First-principles data

crystal & symmetry & method & result \\
\hline
PtMn₂Se₆ & C2/m & r2SCAN+rVV10 & rms displacement along one axis at 0 K (Mn) 0.043 Å; rms displacement along one axis at 0 K (Pt) 0.030 Å; rms displacement along one axis at 0 K (Se) 0.042 Å \\
Fe12O13 & P1 & r2SCAN+U & rms displacement along one axis at 0 K (Fe) 0.042 Å; rms displacement along one axis at 0 K (O) 0.055 Å \\
NaAl(CO3)(OH)2 & Imma & DFT (r2SCAN) & rms displacement along one axis at 0 K (Na) 0.070 Å; rms displacement along one axis at 0 K (Al) 0.047 Å; rms displacement along one axis at 0 K (H) 0.125 Å; rms displacement along one axis at 0 K (C) 0.052 Å; rms displacement along one axis at 0 K (O) 0.059 Å \\
CoZn₂TeO₆ & C2/c & r2SCAN+U & rms displacement along one axis at 0 K (Zn) 0.041 Å; rms displacement along one axis at 0 K (Co) 0.041 Å; rms displacement along one axis at 0 K (Te) 0.028 Å; rms displacement along one axis at 0 K (O) 0.054 Å \\
Ru₇Sc₄Ge₆ & Im3̄m & DFT (r2SCAN) & rms displacement along one axis at 0 K (Sc) 0.049 Å; rms displacement along one axis at 0 K (Ru) 0.034 Å; rms displacement along one axis at 0 K (Ge) 0.038 Å \\
GaAl3N4 & Pm & DFT (r2SCAN) & rms displacement along one axis at 0 K (Ga) 0.034 Å; rms displacement along one axis at 0 K (Al) 0.042 Å; rms displacement along one axis at 0 K (N) 0.048 Å \\
HgTlCl₃ & Pnma & r2SCAN+rVV10 & rms displacement along one axis at 0 K (Tl) 0.048 Å; rms displacement along one axis at 0 K (Hg) 0.045 Å; rms displacement along one axis at 0 K (Cl) 0.066 Å \\
hexagonal Laves phase Mg₂Ca & - & DFT (r2SCAN) & rms displacement along one axis at 0 K (Ca) 0.059 Å; rms displacement along one axis at 0 K (Mg) 0.066 Å \\
TaInMn₂O₆ & R3 & r2SCAN+U & rms displacement along one axis at 0 K (Mn) 0.044 Å; rms displacement along one axis at 0 K (In) 0.032 Å; rms displacement along one axis at 0 K (Ta) 0.027 Å; rms displacement along one axis at 0 K (O) 0.056 Å \\
Al₃GaAs₄ & P4̄3m & DFT (r2SCAN) & rms displacement along one axis at 0 K (Ga) 0.043 Å; rms displacement along one axis at 0 K (Al) 0.051 Å; rms displacement along one axis at 0 K (As) 0.041 Å \\